Calculated properties

Within DFT-r2SCAN, ilmenite-type magnesium metastannate (space group R-3, No. 148) (at 600 K) is found to have a κ_L of 6.2 W/(m·K), an isotopically pure κ_ph of 6.3 W/(m·K), a lattice thermal conductivity κ_L for 100 nm grains of 4.2 W/(m·K), a phonon thermal diffusivity of 1.8 mm²/s, a volumetric specific heat at constant volume of 3.39 MJ/(m³ K) and a heat-capacity-weighted relative anharmonic linewidth (% of phonon frequency) of 2.9.

hexagonal Ga3RhLa3Ge2 (space group P-62m, No. 189) was studied in DFT-r2SCAN, where its ρ × λ (worst axis) equals 44.2 ×10⁻¹⁶ Ω m².

orthorhombic TaY3B7 (space group Cmcm, No. 63) was studied in DFT-r2SCAN, where its Y 4d projected DOS at the Fermi level (states/eV per Y atom) equals 0.52, its Ta 5d projected DOS at the Fermi level (states/eV per Ta atom) equals 0.51 and its B 2p projected DOS at the Fermi level (states/eV per B atom) equals 0.15.

orthorhombic In4NiPr (space group Cmcm, No. 63) was studied in DFT-r2SCAN, where its shear modulus G equals 35.5 GPa, its Young modulus equals 91.8 GPa, its negative ratio of transverse to axial strain equals 0.29, its density ρ equals 8.07 g cm⁻³, its hydrostatic bulk modulus equals 73.7 GPa and its A^U equals 0.35.

Within r²SCAN shifted to the HSE06 gap, β-diantimony tetroxide (space group C2/c, No. 15) is found to have a direct absorption onset at α = 1 μm⁻¹ of 4.01 eV, a theoretical offset of the absorption onset above the band gap of 0.49 eV, a direct absorption onset at α = 10 μm⁻¹ of 4.63 eV, an optical absorption coefficient for vertical transitions at a wavelength of 589 nm of 0.00 per μm and a photovoltaic efficiency limit of a 0.5 μm film from direct optical transitions of 0.3 %.

The (001) surface of ScZr2In (space group I4/mmm) was studied in r²SCAN+rVV10, where its surface energy equals 1.65 J m⁻².

Within r²SCAN+rVV10, monoclinic C7H4Cl4FGaO (space group P21/m, No. 11) is found to have an electron density-of-states effective mass of 3.5 m_e, an effective density of states in the conduction band at 300 K of 1.7e+20 cm^-3, an energy separation between the two lowest conduction bands of 0.09 eV, a valence-band hole effective mass of 4.6 m_e, a m_h* (DOS) of 5.7 m_e and a N_v at 300 K of 3.4e+20 cm^-3.

Within DFT-r2SCAN, tetragonal Pd6MnSc (space group P4/mmm, No. 123) is found to have a highest spin moment in any atom-centred sphere of 4.20 μ_B.

Within HSE06@PBE, a sheet of SnS2 (-2.4% biaxial strain in its plane) is found to have a theoretical lowest direct bandgap of 2.739 eV.

orthorhombic PbO (lead(II) oxide) (space group Pmn21, No. 31) was studied in r²SCAN+rVV10, where its m_e* along c equals 0.25 m_e, its effective electron mass in the a direction equals 0.31 m_e and its electron effective mass m_e* along the b direction equals 0.53 m_e.

Within r²SCAN with HSE06 band edges, O on P's site in Ba3Si4P6 (space group P21/m) (site 4f at 0.29 0.0 0.18, in the growth that favours it most) is found to have a defect formation energy ΔH_D,q (q = +1, E_F = E_V) of 0.36 eV, a defect formation energy ΔH_D,q (q = 0, E_F = E_V) of 1.43 eV and a defect formation energy ΔH_D,q (q = -1, E_F = E_V) of 3.03 eV.

trigonal Ti2MnS6 (space group P-3m1, No. 164) was studied in DFT-HSE06 (remark: the magnetic order is undecided), where its magnetic moment equals 0.00 Bohr magnetons per atom.

monoclinic Ir2CoGe4 (space group C2/m, No. 12) was studied in DFT-r2SCAN, where its elastic stiffness constant C44 equals 72.8 GPa, its elastic stiffness constant C55 equals 72.4 GPa, its elastic stiffness constant C66 equals 79.8 GPa, its elastic stiffness constant C15 equals -20.0 GPa, its elastic stiffness constant C25 equals -11.2 GPa and its elastic stiffness constant C35 equals 16.5 GPa.

Within r²SCAN with HSE06 band edges, a K substitutional on Ba (K_Ba) in orthorhombic Ga4BaO7 (space group Pmn21, No. 31) (remark: further charges may be stable) is found to have a 300 K emission peak width (FWHM) for capture of a CBM electron by the 0 charge state of 0.67 eV.

cubic ZrHf3C4 (space group Pm-3m, No. 221) was studied in DFT-r2SCAN, where its interband ε_2 at 0.5 eV equals 27, its interband ε_2 at 0.75 eV equals 30, its interband ε_2 at 1 eV equals 25, its interband ε_2 at 1.25 eV equals 20, its interband ε_2 at 1.5 eV equals 17 and its interband ε_2 at 2 eV equals 14.

tetragonal Sn3FeLa (space group I4mm, No. 107) was studied in DFT-r2SCAN, where its absolute value of the spin moment μ_S at the Fe site (SOC included) equals 2.08 μ_B and its total spin moment (SOC included) equals 1.31 μB per formula unit.

A Se-on-Ge antisite defect (Se_Ge) in triclinic K2GeSe3 (space group P-1, No. 2) (in the growth that favours it most) was studied in r²SCAN+rVV10 with HSE06 band edges, where its defect formation energy ΔH_D,q (q = +2, E_F = E_V) equals 0.56 eV, its defect formation energy ΔH_D,q (q = +1, E_F = E_V) equals 0.74 eV, its defect formation energy ΔH_D,q (q = 0, E_F = E_V) equals 1.05 eV, its defect formation energy ΔH_D,q (q = -1, E_F = E_V) equals 2.76 eV and its defect formation energy ΔH_D,q (q = -2, E_F = E_V) equals 4.84 eV.

Within DFT-r2SCAN, trigonal CrTaTi4B4 (space group P3m1, No. 156) (on the lattice of Ti4TaCrC4) is found to have a magnetic moment of 0.13 Bohr magnetons per atom.

Within DFT-PBEsol, La substituting for Sr in Sr3Pt (space group P312) (1 in 18) is found to have a mean density of states in a window of roughly ±0.4 eV centred on E_F of 0.658 states/eV per atom.

Within DFT (LDA), antifluorite magnesium germanide(111) surface (11.0 Å film) is found to have an E_vac − E_CBM of 2.83 eV.

tetragonal IrV2Nb (space group P42/mmc, No. 131) was studied in DFT-r2SCAN, where its magnitude of C_Q(V) equals 1.59 MHz and its highest nuclear quadrupole resonance frequency of vanadium equals 0.340 MHz.

Within r²SCAN+rVV10, monoclinic InGeF3 (space group P21/m, No. 11) is found to have an electron density-of-states effective mass of 1.1 m_e, an effective density of states in the conduction band at 300 K of 3e+19 cm^-3, an energy separation between the two lowest conduction bands of 0.79 eV, a valence-band hole effective mass of 1.6 m_e, a m_h* (DOS) of 3.4 m_e and a N_v at 300 K of 1.6e+20 cm^-3.

monoclinic RbFeP2O7 (rubidium iron pyrophosphate) (space group P21/c, No. 14) was studied in r²SCAN+U, where its hole eff. mass (7° from [101]) equals 4.7 m_e, its effective hole mass parallel to b equals 8.3 m_e and its hole eff. mass (13° from [10−1]) equals 9.8 m_e.

orthorhombic Cu2HgSbSe2S2 (space group Fmm2, No. 42) (1 + 1 superlattice) was studied in DFT-r2SCAN, where its cell volume per atom equals 23.7 Å³ per atom.

Within r²SCAN with spin–orbit coupling, electron transport in orthorhombic Co2TaScSb2 (space group Pmn21, No. 31) (remark: The undoped crystal's own electrons and holes change the coefficient by 10 μV/K or more up to 10¹⁹ per cm³ at 900 K, and the second set's often at heavier doping and lower temperature too. Those values hang on the gap, and on giving electrons and holes the same relaxation time. HSE06 gives these bands a gap of 1.21 eV) is found to have an absolute Seebeck coefficient S(T = 900 K) at doping level N = 1e+18 cm⁻³ of -347 uV/K, an absolute Seebeck coefficient S(T = 900 K) at doping level N = 1e+19 cm⁻³ of -565 uV/K, an absolute Seebeck coefficient S(T = 900 K) at doping level N = 1e+20 cm⁻³ of -386 uV/K and an absolute Seebeck coefficient S(T = 900 K) at doping level N = 1e+21 cm⁻³ of -194 uV/K.

orthorhombic BiBa2SbTe5 (space group Cmc21, No. 36) was studied in r²SCAN+rVV10, where its ρ × λ (worst axis) equals 563 ×10⁻¹⁶ Ω m².

Within DFT-r2SCAN, tetragonal CoMnLaGe2(103) surface (space group I-4m2, No. 119) (Co termination above Ge) is found to have an electron work function of 3.90 eV.

Within DFT-r2SCAN, cubic Mn8La21C12Sb7 (space group Fm-3m, No. 225) is found to have a minimum manganese–carbon bond distance d_min of 1.99 angstrom, a minimum lanthanum–carbon bond distance d_min of 2.55 angstrom and a minimum lanthanum–antimony bond distance d_min of 3.42 angstrom.

Within Boltzmann equation in PET-MAD, on a structure that the potential relaxed and DFT didn't, NaAlSiC2 (space group P3m1) (temperature: 300) is found to have a direction-averaged lattice thermal conductivity at 300 K from the phonon BTE with a machine-learning interatomic potential of 22.61 W/(m·K), a largest principal value of the lattice thermal conductivity tensor at 300 K (machine learning interatomic potential, phonon BTE) of 31.19 W/(m·K), a smallest eigenvalue of κ_lat (ML potential, phonon BTE, T = 300 K) of 5.46 W/(m·K), a max/min LTC anisotropy at 300 K (MLIP-BTE) of 5.71, a directionally averaged lattice thermal conductivity κ_L of the isotopically pure crystal at 300 K from the phonon BTE with an ML potential of 22.79 W/(m·K) and a MLIP-BTE average phonon linewidth normalized by frequency at 300 K of 1.00 %.

Within r²SCAN+U+rVV10, tetragonal CuAgCs2Br4Cl2 (space group I4/mmm, No. 139) is found to have a CIE L* of 50, a CIE a* of -15, a b* coordinate in CIELAB colour space of 31 and a chroma (C*_ab) of 34.

Within DFT-r2SCAN, cubic CaF2 (calcium fluoride) (space group Fm-3m, No. 225) (+1.12% shear strain between [001] and [110]) is found to have a softest optical mode frequency at q = 0 (negative if unstable) of 256.8 cm-1, a lattice thermal conductivity (κ_xx + κ_yy + κ_zz)/3 at 300 K of 10.74 W/(m·K) and a direction-averaged lattice contribution to the thermal conductivity at 300 K with every element isotopically pure of 10.81 W/(m·K). When unstrained CaF2 (Fm-3m) is measured, the thermal conductivity is 9.71 W/(m K) (298 K).

orthorhombic BaSi6N8O (space group Imm2, No. 44) (at 9 GPa) was studied in r²SCAN+SOC, where its cell volume per atom equals 11.4 Å³ per atom.